Calculated properties

crystal & symmetry & method & result \\
\hline
Nb$_2$Ti$_2$CN$_2$ & #44 & SG4 & electronic DOS in a window of about ±0.2 eV centered on the Fermi energy 0.473 states/eV per atom \\
YMg$_4$Pd & #51 & DFT-r2SCAN & mass density 3.63 g/cc; energy relative to competing phases 16 meV atom⁻¹; cohesive energy (E$_{coh}$) 2.86 eV/atom; DOS at E$_F$ 0.51 per eV per atom \\